{"compound": "MgNi2As(010) surface", "space_group": "Cmcm", "system": "14.4 Å thick film", "method": "r²SCAN", "near-Fermi-level density of states (DOS, window half-width ≈ 0.2 eV) [states/eV per atom]": 0.392}